Computed values

| compound | space group | case | theory | strain energy [meV atom⁻¹] | mean in-plane stress (negative in compression) [GPa] |
|---|---|---|---|---|---|
| Hf3ZrO8 | I-42m | (001) biaxial strain, ε = +1% | DFT (PBEsol) | 3.961 | 5.691 |